{"formula": "Cu2 Sc1 Zn9", "sg": "I41/amd", "xc": "r²SCAN", "energy above hull [meV/atom]": 3, "cohesive energy [eV/atom]": 2.29, "states at Fermi level [per eV per atom]": 0.24, "unenhanced Sommerfeld coefficient [mJ/(mol K²)]": 6.6, "density [g/cm³]": 7.34}
{"formula": "Y5ScCu4", "sg": "P4/mmm", "xc": "r²SCAN", "energy above hull [meV/atom]": 43, "cohesive energy [eV/atom]": 4.18, "states at Fermi level [per eV per atom]": 0.64, "unenhanced Sommerfeld coefficient [mJ/(mol K²)]": 15.1, "density [g/cm³]": 5.47}
{"formula": "Nb2 Sn1 Ta1", "sg": "Ama2", "xc": "r²SCAN", "energy above hull [meV/atom]": 2, "cohesive energy [eV/atom]": 6.20, "states at Fermi level [per eV per atom]": 1.23, "unenhanced Sommerfeld coefficient [mJ/(mol K²)]": 11.60, "density [g/cm³]": 10.83, "formation energy with spin-orbit coupling [eV/atom]": -0.182}
{"formula": "Ag1 Cu1 Sc1 Se3", "sg": "Cmcm", "xc": "r²SCAN+rVV10", "energy above hull [meV/atom]": 97, "cohesive energy [eV/atom]": 4.09, "states at Fermi level [per eV per atom]": 0.54, "unenhanced Sommerfeld coefficient [mJ/(mol K²)]": 7.62, "density [g/cm³]": 6.19}
{"formula": "SrRh4Sn2", "sg": "P42/mnm", "xc": "r²SCAN", "energy above hull [meV/atom]": 53, "cohesive energy [eV/atom]": 4.76, "states at Fermi level [per eV per atom]": 0.45, "unenhanced Sommerfeld coefficient [mJ/(mol K²)]": 7.42, "density [g/cm³]": 9.14, "formation energy with spin-orbit coupling [eV/atom]": -0.461}
{"formula": "B2 Rh1 W2", "sg": "Immm", "xc": "r²SCAN", "energy above hull [meV/atom]": 10, "cohesive energy [eV/atom]": 7.11, "states at Fermi level [per eV per atom]": 0.33, "unenhanced Sommerfeld coefficient [mJ/(mol K²)]": 3.90, "density [g/cm³]": 14.69, "formation energy with spin-orbit coupling [eV/atom]": -0.337}
{"formula": "Sc12MgNi6", "sg": "Im-3", "xc": "r²SCAN", "energy above hull [meV/atom]": 50, "cohesive energy [eV/atom]": 4.38, "states at Fermi level [per eV per atom]": 1.23, "unenhanced Sommerfeld coefficient [mJ/(mol K²)]": 55.3, "density [g/cm³]": 4.08}
{"formula": "gamma-brass Au5Zn8", "xc": "r²SCAN", "energy above hull [meV/atom]": 26, "cohesive energy [eV/atom]": 2.40, "states at Fermi level [per eV per atom]": 0.12, "unenhanced Sommerfeld coefficient [mJ/(mol K²)]": 3.8, "density [g/cm³]": 12.44, "formation energy with spin-orbit coupling [eV/atom]": -0.195}
{"formula": "Ag1 Au5 Sc4", "sg": "P4/mmm", "xc": "r²SCAN", "energy above hull [meV/atom]": 51, "cohesive energy [eV/atom]": 4.35, "states at Fermi level [per eV per atom]": 0.50, "unenhanced Sommerfeld coefficient [mJ/(mol K²)]": 11.9, "density [g/cm³]": 11.16, "formation energy with spin-orbit coupling [eV/atom]": -0.767}
{"formula": "Pd3 Sn5 Y2", "sg": "Cmc21", "xc": "r²SCAN", "energy above hull [meV/atom]": 10, "cohesive energy [eV/atom]": 4.38, "states at Fermi level [per eV per atom]": 0.42, "unenhanced Sommerfeld coefficient [mJ/(mol K²)]": 9.8, "density [g/cm³]": 8.25, "formation energy with spin-orbit coupling [eV/atom]": -0.688}
{"formula": "Ti2PdCu2", "sg": "P4/nmm", "xc": "r²SCAN", "energy above hull [meV/atom]": 14, "cohesive energy [eV/atom]": 4.57, "states at Fermi level [per eV per atom]": 0.41, "unenhanced Sommerfeld coefficient [mJ/(mol K²)]": 4.80, "density [g/cm³]": 7.71}
{"formula": "Ba3 Ir1 O7", "sg": "P4/mbm", "xc": "r²SCAN", "energy above hull [meV/atom]": 112, "cohesive energy [eV/atom]": 4.97, "states at Fermi level [per eV per atom]": 0.38, "unenhanced Sommerfeld coefficient [mJ/(mol K²)]": 9.8, "density [g/cm³]": 6.85, "formation energy with spin-orbit coupling [eV/atom]": -1.968}
{"formula": "Co7 Ti2", "sg": "Fmmm", "xc": "r²SCAN", "energy above hull [meV/atom]": 32, "cohesive energy [eV/atom]": 4.87, "states at Fermi level [per eV per atom]": 0.85, "unenhanced Sommerfeld coefficient [mJ/(mol K²)]": 18.09, "density [g/cm³]": 7.83}
{"formula": "Ga2 Ni3 Pt1", "sg": "Cmmm", "xc": "r²SCAN", "energy above hull [meV/atom]": 60, "cohesive energy [eV/atom]": 4.58, "states at Fermi level [per eV per atom]": 0.44, "unenhanced Sommerfeld coefficient [mJ/(mol K²)]": 6.30, "density [g/cm³]": 11.46, "formation energy with spin-orbit coupling [eV/atom]": -0.356}
{"formula": "Ga1 Pt1 Y1", "sg": "Pnma", "xc": "r²SCAN", "energy above hull [meV/atom]": 0.0, "cohesive energy [eV/atom]": 5.42, "states at Fermi level [per eV per atom]": 0.52, "unenhanced Sommerfeld coefficient [mJ/(mol K²)]": 3.69, "density [g/cm³]": 10.07, "formation energy with spin-orbit coupling [eV/atom]": -1.196}
{"formula": "Al3 Ge2 Rh1 Sc1 Y2", "sg": "Amm2", "xc": "r²SCAN", "energy above hull [meV/atom]": 6, "cohesive energy [eV/atom]": 4.97, "states at Fermi level [per eV per atom]": 0.28, "unenhanced Sommerfeld coefficient [mJ/(mol K²)]": 5.94, "density [g/cm³]": 5.39}
{"formula": "Al1 Ni1 Pt3", "sg": "Cmcm", "xc": "r²SCAN", "energy above hull [meV/atom]": 10, "cohesive energy [eV/atom]": 5.66, "states at Fermi level [per eV per atom]": 0.56, "unenhanced Sommerfeld coefficient [mJ/(mol K²)]": 6.55, "density [g/cm³]": 15.98, "formation energy with spin-orbit coupling [eV/atom]": -0.575}
{"formula": "Au1 Cu1 Zn1", "sg": "I4mm", "xc": "r²SCAN", "energy above hull [meV/atom]": 21, "cohesive energy [eV/atom]": 3.07, "states at Fermi level [per eV per atom]": 0.26, "unenhanced Sommerfeld coefficient [mJ/(mol K²)]": 1.86, "density [g/cm³]": 12.72, "formation energy with spin-orbit coupling [eV/atom]": -0.147}
{"formula": "Pt2TiIn", "sg": "Pmmn", "xc": "r²SCAN", "energy above hull [meV/atom]": 70, "cohesive energy [eV/atom]": 5.41, "states at Fermi level [per eV per atom]": 0.66, "unenhanced Sommerfeld coefficient [mJ/(mol K²)]": 6.24, "density [g/cm³]": 13.98, "formation energy with spin-orbit coupling [eV/atom]": -0.772}
{"formula": "Ba1 Ni1 Sr4", "sg": "C2/c", "xc": "r²SCAN", "energy above hull [meV/atom]": 50, "cohesive energy [eV/atom]": 2.28, "states at Fermi level [per eV per atom]": 0.80, "unenhanced Sommerfeld coefficient [mJ/(mol K²)]": 11.28, "density [g/cm³]": 3.14}
{"formula": "Mg2NbPd9", "sg": "P4/mmm", "xc": "r²SCAN", "energy above hull [meV/atom]": 17, "cohesive energy [eV/atom]": 4.39, "states at Fermi level [per eV per atom]": 0.64, "unenhanced Sommerfeld coefficient [mJ/(mol K²)]": 18.0, "density [g/cm³]": 9.99}
{"formula": "Co5 Pd1 Te12", "sg": "C2/m", "xc": "r²SCAN+rVV10", "energy above hull [meV/atom]": 32, "cohesive energy [eV/atom]": 3.49, "states at Fermi level [per eV per atom]": 0.42, "unenhanced Sommerfeld coefficient [mJ/(mol K²)]": 18.0, "density [g/cm³]": 7.61, "formation energy with spin-orbit coupling [eV/atom]": -0.186}
{"formula": "F1 S2 Sn1 Sr1", "sg": "P4/nmm", "xc": "r²SCAN", "energy above hull [meV/atom]": 81, "cohesive energy [eV/atom]": 4.33, "states at Fermi level [per eV per atom]": 0.18, "unenhanced Sommerfeld coefficient [mJ/(mol K²)]": 2.10, "density [g/cm³]": 4.50, "formation energy with spin-orbit coupling [eV/atom]": -1.957}
{"formula": "ordered Hf0.25Zr0.75As0.5P0.5", "sg": "P3m1", "xc": "r²SCAN", "energy above hull [meV/atom]": 0.0, "cohesive energy [eV/atom]": 5.96, "states at Fermi level [per eV per atom]": 0.26, "unenhanced Sommerfeld coefficient [mJ/(mol K²)]": 1.24, "density [g/cm³]": 7.15, "formation energy with spin-orbit coupling [eV/atom]": -1.464}